First-principles data

formula	symmetry	method	remark	B/G	compressional wave velocity [km/s]	transverse acoustic velocity [km/s]	average speed of sound [km/s]	Debye temperature (ΘD) [K]	theoretical minimum κL [W/mK]
Nb2V3Mo6	C2/m	r²SCAN	metallic, and in good metals electrons carry most of the heat	2.87	6.15	3.00	3.37	404	1.1